intermetallic K5GaSn2 (space group P21/m, #11) by r2SCAN → electron effective mass for density of states calculations 0.26 m₀, effective density of states in the conduction band at 300 K 3.3e+18 per cm³, energy separation to the next conduction band 0.28 eV, hole eff. mass 2.1 m₀, m*_DOS,h 3.6 m₀, NV (300 K) 1.7e+20 per cm³
RbTl2HoCl6 (rubidium thallium holmium chloride) (space group R3, #146) by r²SCAN+rVV10 → electron effective mass for density of states calculations 2.8 m₀, effective density of states in the conduction band at 300 K 1.2e+20 per cm³, energy separation to the next conduction band 0.26 eV, hole eff. mass 3.9 m₀, m*_DOS,h 3.7 m₀, NV (300 K) 1.8e+20 per cm³